We ran r2SCAN+rVV10 on CH3Cl (space group Cmc21) and found that its electric field gradient Vzz at C is 5.15 ×10²¹ V/m², its asymmetry parameter of the electric field gradient at C is 0.01, its electric field gradient Vzz at Cl is 34.6 ×10²¹ V/m², its asymmetry parameter of the electric field gradient at Cl is 0.01, its absolute value of the nuclear quadrupole coupling constant of chlorine is 68.3 MHz and its highest Cl NQR frequency is 34.1 MHz.

When AuRhScZr (space group P4mm) is calculated with r2SCAN, the electric field gradient Vzz at Sc is 0.04 ×10²¹ V/m², the electric field gradient Vzz at Zr is -1.40 ×10²¹ V/m², the asymmetry parameter of the electric field gradient at Zr is 0.00, the absolute value of the nuclear quadrupole coupling constant of zirconium is 5.94 MHz and the highest Zr NQR frequency is 1.78 MHz.

When CuHfSeTe₂Tl (space group Cmcm) is calculated with r2SCAN+rVV10, the electric field gradient Vzz at Se is 3.31 ×10²¹ V/m² and the asymmetry parameter of the electric field gradient at Se is 0.07.

When CaGa₂In₆ (space group C2/m) is calculated with r2SCAN, the electric field gradient Vzz at Ca is 1.31 ×10²¹ V/m², the asymmetry parameter of the electric field gradient at Ca is 0.10, the absolute value of the nuclear quadrupole coupling constant of calcium is 1.30 MHz, the highest Ca NQR frequency is 0.278 MHz, the electric field gradient Vzz at Ga is 4.37 ×10²¹ V/m² and the asymmetry parameter of the electric field gradient at Ga is 0.04.

When Ga₂NiTa₆ (space group P6̄2m) is calculated with r2SCAN, the electric field gradient Vzz at Ni is -0.26 ×10²¹ V/m², the asymmetry parameter of the electric field gradient at Ni is 0.00, the absolute value of the nuclear quadrupole coupling constant of nickel is 1.04 MHz, the highest Ni NQR frequency is 0.518 MHz, the electric field gradient Vzz at Ga is 5.50 ×10²¹ V/m² and the asymmetry parameter of the electric field gradient at Ga is 0.00.

When BiLaOTe₂ (space group P4/nmm) is calculated with r2SCAN+rVV10, the electric field gradient Vzz at La is 13.3 ×10²¹ V/m², the asymmetry parameter of the electric field gradient at La is 0.00, the absolute value of the nuclear quadrupole coupling constant of lanthanum is 66.4 MHz, the highest La NQR frequency is 14.2 MHz, the electric field gradient Vzz at Bi is -21.7 ×10²¹ V/m² and the asymmetry parameter of the electric field gradient at Bi is 0.00.

We ran r2SCAN+rVV10 on Y2AuTe (space group Cmcm) and found that its electric field gradient Vzz at Te is -4.53 ×10²¹ V/m² and its asymmetry parameter of the electric field gradient at Te is 0.47.

When Cu3Au2Ga2 (space group C2/m) is calculated with r2SCAN, the electric field gradient Vzz at Ga is -1.95 ×10²¹ V/m², the asymmetry parameter of the electric field gradient at Ga is 0.80, the absolute value of the nuclear quadrupole coupling constant of gallium is 8.08 MHz and the highest Ga NQR frequency is 4.45 MHz.